Computed values

Compound	Symmetry	Method	Bandwidth of the frontier d states [eV]	Largest hopping integral in the frontier d bands [eV]	Dimensionality of the strong-hopping network	Spread in frontier d-orbital energies ε_d [eV]
CsVOF3	P4mm	PBEsol	1.37	0.166	2	0.00